DFT results

Task: estimate the r2SCAN on a learned potential's paths result for O vacancy migration in Y<sub>4</sub>Zr<sub>3</sub>O<sub>12</sub> in P-1 (ion charge: -2, path: the easiest that leads in all three directions).
Answer: activation energy for migration in all three dimensions 1.12 eV